We ran GGA-PBE on Li2CuO2(O2) (space group C2/m) and found that its unit cell volume is 135.9 Å³ and its number of formula units Z is 2.
When CaYPd$_2$Sn$_2$ (space group P$\bar{3}$m1, No. 164) is calculated with rev-vdW-DF2, the conventional cell volume (6 atoms) is 138.4 Å³ and the volume per atom is 23.07 Å³.